{"formula": "PbIr₂O₆", "sg": "P-31m", "xc": "HSE06", "theoretical band gap [eV]": 0.00}
{"formula": "Cr4V2O9", "sg": "P-3c1", "xc": "r2SCAN+U", "shear modulus [GPa]": 93.8, "Young's modulus [GPa]": 248, "Poisson ratio": 0.32, "density [g/cm³]": 5.09, "hydrostatic bulk modulus [GPa]": 230, "universal anisotropy index": 0.04}